monoclinic C12H8Br2N2O2Os [Pc, no. 7] by r2SCAN+rVV10 => energy above hull 210 meV/atom, cohesive energy 5.32 eV/atom, density 2.71 g/cm³, formation energy with spin-orbit coupling -0.208 eV/atom
orthorhombic Ta5W2Mo2B2 [Cmmm, no. 65], (111) face by DFT-r2SCAN => work function 4.59 eV